Simulation summary

Calculations on a N-for-O substitution in rankinite (Ca3Si2O7) with the study of a defect (r2SCAN, along one configuration coordinate) yield a FWHM of the defect emission band at room temperature of 0.78 eV and a Huang-Rhys factor of the defect of 17.4. Calculations on Bi on Ti's site in Hf3TiO8 [I-42m] with the study of a defect (r2SCAN, along one configuration coordinate) yield a FWHM of the defect emission band at room temperature of 0.72 eV and a Huang-Rhys factor of the defect of 13.3. With the study of a defect (r2SCAN, along one configuration coordinate), we obtain for a N-for-O substitution in lithium niobium oxide LiNb3O8 [P21/c] a FWHM of the defect emission band at room temperature of 0.70 eV and a Huang-Rhys factor of the defect of 17.1. With the study of a defect (r2SCAN, along one configuration coordinate), we obtain for V on Zr's site in PbZrO3 [Pbam] a FWHM of the defect emission band at room temperature of 0.68 eV and a Huang-Rhys factor of the defect of 14.4. Calculations on Co on Al's site in GaAl3N4 [Pm] with the study of a defect (r2SCAN, along one configuration coordinate) yield a FWHM of the defect emission band at room temperature of 0.52 eV and a Huang-Rhys factor of the defect of 6.4.